formula, space group, theory, remark, result
gamma-lithium metaaluminate, -, MACE-MPA-0 (machine-learned potential), -, unit cell volume 174.9 Å³; number of atoms in the cell 16
FeMn, "Pm-3m, cubic", GGA-PBEsol, -, unit cell volume (Z = 1) 21.31 Å³
Ga7N2P3As2, "Imm2, orthorhombic", rSCAN, -, volume of the conventional unit cell (28 atoms) 504.2 Å³
In2GaAl2PAs4, "Cm, monoclinic", PET-OMAD-S (machine-learned potential), -, unit cell volume (20 atoms) 484.7 Å³
CaRuPb2O6, "R-3, rhombohedral", SevenNet-l3i5 (machine-learned potential), -, "volume of the conventional unit cell (hexagonal axes, Z = 3) 433.7 Å³"
B3N2As, "I-4m2, tetragonal", PET-MAD-S 1.6 (machine-learned potential), -, cell volume V (12 atoms) 96.50 Å³
SnSi3, "Pmmn, orthorhombic", GGA-PBEsol, -, unit cell volume (8 atoms) 185.7 Å³
CuGaAl, "P4/nmm, tetragonal", r²SCAN, -, cell volume 94.30 Å³; number of atoms in the cell 6; volume per atom 15.72 Å³
GaAl2N3, P-3m1, GGA-PBEsol, -, unit-cell volume 51.95 Å³; number of formula units Z 1
scheelite-type lanthanum arsenate, -, PBEsol0, -, cell volume 310.2 Å³; number of atoms in the cell 24
YAB (YAl3B4O12), "R32, rhombohedral", PET-OMat-S (machine-learned potential), -, unit cell volume (hexagonal axes) 554.3 Å³; number of formula units Z 3; volume per atom 9.239 Å³
rhombohedral LaAlO3, R-3c, WC, -, conventional cell volume (hexagonal axes) 326.1 Å³; number of atoms in the cell 30
RbAuC2N2, "R-3, rhombohedral", GGA-PBE, -, "cell volume (hexagonal axes, 54 atoms) 1473 Å³; volume per atom 27.28 Å³"
θ-tantalum mononitride, "P-6m2, hexagonal", GGA-PBE, -, unit cell volume 21.84 Å³; number of atoms in the cell 2
AlB3Sb4, "P-43m, cubic", PET-OMAD-S (machine-learned potential), -, unit cell volume 164.2 Å³; number of formula units Z 1
BaRuPb2O6, R-3, BLYP, -, volume of the unit cell (hexagonal axes) 513.5 Å³; number of formula units Z 3
SrSnSe2, "R-3m, rhombohedral", LDA, -, "cell volume (hexagonal axes, 12 atoms) 335.6 Å³"
YScGaN3, "Pmmm, orthorhombic", PET-MAD-S 1.6+D3(BJ) (machine-learned potential), -, unit cell volume 142.0 Å³; number of atoms in the cell 12
WSSe, "R3m, rhombohedral", vdW-DF-cx, -, "conventional cell volume (hexagonal axes, Z = 3) 169.6 Å³"
TaMoCuPt, "Pmmm, orthorhombic", MACE-MPA-0 (machine-learned potential), -, unit-cell volume 60.37 Å³; number of formula units Z 1
Pt2CuAl5, Cmmm, GGA-PBEsol, -, cell volume (16 atoms) 233.3 Å³
stibnite (antimony(III) sulfide), -, r²SCAN+D3(BJ), -, volume of the conventional unit cell 489.2 Å³; number of formula units Z 4
FeAsF6, "R-3, rhombohedral", r²SCAN+rVV10, not the ground state, unit cell volume (hexagonal axes) 305.5 Å³; number of formula units Z 3
Ca12Bi8Ge11SiO48, "I-4, tetragonal", r²SCANh, -, volume of the conventional unit cell 2160 Å³; number of formula units Z 2